CePd2Sn3 [No. 57] by r2SCAN -> occupation n_5s per Sn atom 1.4, band center ε_5s − EF of occupied Sn states -7.44 eV, occupation n_5p per Sn atom 2.6, band center ε_5p − EF of occupied Sn states -2.96 eV
ErMgPd [No. 189] by r2SCAN -> occupation n_5d per Er atom 2.2, band center ε_5d − EF of occupied Er states -2.16 eV, occupation n_4d per Pd atom 9.4, band center ε_4d − EF of occupied Pd states -3.55 eV
CuI [No. 156] by r2SCAN+rVV10 -> occupation n_3d per Cu atom 9.9, occupied Cu 3d band center relative to the valence band maximum -1.77 eV, occupation n_5p per I atom 5.4, occupied I 5p band center relative to the valence band maximum -3.53 eV
CeIrAl4Si2 [No. 123] by r2SCAN -> occupation n_3p per Al atom 2.0, band center ε_3p − EF of occupied Al states -4.22 eV, occupation n_3p per Si atom 2.9, band center ε_3p − EF of occupied Si states -3.88 eV